Simulation summary

When PaCuAs2 (P4/nmm) is calculated with DFT-r2SCAN, the calculated density is 9.80 g cm⁻³, the atomization energy per atom is 4.71 eV per atom and the density of states at the Fermi energy is 0.709 per eV per atom.
When Ir2Ni3Th (Cmmm) is calculated with DFT-r2SCAN, the calculated density is 14.45 g cm⁻³, the atomization energy per atom is 6.21 eV per atom and the density of states at the Fermi energy is 0.798 per eV per atom.
When Cu (Fm-3m) (+0.75% equibiaxial strain in (001)) is calculated with DFT-PBEsol, the calculated density is 9.304 g cm⁻³, the mean nearest-neighbour distance is 2.514 Å, the minimum first-shell coordination distance d_min of Cu is 2.514 Å, the maximum first-shell bond length around copper is 2.538 Å and the strain perpendicular to the (001) plane is -1.173 %. In experiments on unstrained Cu (fcc, Fm-3m), the density is 8.93 g/cm³.
We ran DFT-r2SCAN on LiLaGe (Pnma) and found that its calculated density is 5.21 g cm⁻³, its energy relative to competing phases is 9 meV atom⁻¹, its atomization energy per atom is 3.90 eV per atom and its density of states at the Fermi energy is 0.10 per eV per atom.